Simulation summary

DFT (r2SCAN) gives silver zinc phosphate (AgZnPO4) (I-4) ((001) biaxial strain, ε = -1.6%) an out-of-plane strain normal to (001) of 2.624 %.
hybrid DFT (HSE06) gives Li2MnSiSe4 (I-42m) (+0.75% biaxial strain in the (001) plane) an out-of-plane strain normal to (001) of -0.897 %.
DFT (r2SCAN) gives Sr2RhCoSi2 (P-4m2) ((001) biaxial strain, ε = +1.2%) an out-of-plane strain normal to (001) of -1.330 %.
DFT (PBEsol) predicts that L10 CoPt (P4/mmm) ((001) biaxial strain, ε = -2.25%) has an out-of-plane strain normal to (001) of 2.254 %.
DFT (r2SCAN) predicts that BaCdPt (P4/nmm) ((001) biaxial strain, ε = -1.2%) has an out-of-plane strain normal to (001) of 1.600 %.
DFT (r2SCAN) predicts that V5Pd (P4/mmm) (+0.8% biaxial strain in the (001) plane) has an out-of-plane strain normal to (001) of -0.772 %.
DFT (r2SCAN) predicts that Ir3Al (I4/mcm) ((001) biaxial strain, ε = +2%) has an out-of-plane strain normal to (001) of -2.088 %.
r2SCAN+D3(BJ) predicts that Nb3Te2 (I4/mmm) ((001) biaxial strain, ε = -1%) has an out-of-plane strain normal to (001) of 0.686 %.